Computed values

Within r2SCAN+U shifted to the HSE06 gap, Fe₄YBaO₇ [#4] is found to have a refractive index at long wavelengths of 2.06, an electronic permittivity of 4.26, a refractive index at 589 nm of 2.23, a birefringence at long wavelengths of 0.042, a birefringence at 589 nm of 0.131 and an onset of direct absorption at 1 per μm of 2.34 eV.
Within r2SCAN with HSE06 band edges, a native silicon interstitial (Siᵢ) in Ca₆K₂Si₄O₁₅ [#13] is found to have a transition level above valence band (-2/-4) of 6.44 eV and a transition level below conduction band (-2/-4) of 0.22 eV.
Within r²SCAN, RuTiP [#62] (remark: metallic, and in good metals electrons carry most of the heat) is found to have a bulk over shear modulus of 2.11, a longitudinal sound speed of 7.22 km/s, a transverse sound speed of 3.89 km/s, a mean sound speed of 4.34 km/s, a Debye temperature of 541 K and a minimum lattice thermal conductivity of 1.5 W/(m K).
Within r2SCAN and r2SCAN+rVV10, In4AsP3 [Amm2] is found to have a refractive indices for light polarised (along a) of 3.206, a refractive indices for light polarised (along b) of 3.202 and a refractive indices for light polarised (along c) of 3.199.